Simulation summary

Fm-3m Au(111) on R-3m RbSmSe2(10-14), fit 2 by r2SCAN+rVV10 (remark: this method failed a lab check: work of separation) -> interfacial work of separation 0.855 J/m2
hexagonal cobalt(10-10)/rhombohedral KTbS2(10-11) interface by r2SCAN+rVV10 (remark: this method failed a lab check: work of separation) -> interfacial work of separation 1.12 J/m2